r²SCAN+U+rVV10 gives VCs2I5 in Fmm2 a V_zz(Cs) of 2.73 ×10²¹ V/m², a Cs quadrupolar asymmetry parameter η_Q of 0.41, a magnitude of C_Q(Cs) of 0.226 MHz, a highest-frequency Cs NQR line of 0.048 MHz, a V_zz(V) of -10.2 ×10²¹ V/m² and a V quadrupolar asymmetry parameter η_Q of 0.66.